DFT results

At the r²SCAN+U level, CaNi(SO4)2 (C2/m) shows a magnetic moment per atom of 0.0 μ_B/atom.

At the r2SCAN level, CuZnCr4S8 (F-43m) shows a magnetic moment per atom of 0.8 μ_B/atom.